Calculated properties

DFT (PBE) predicts that rhombohedral cesium germanium tribromide (R3m) has a mean atomic volume of 38.2 Å³/atom.